First-principles data

Compound  Symmetry  Functional  Volume [Å3/atom]
FrRbI2  R-3m  r2SCAN+rVV10  53.9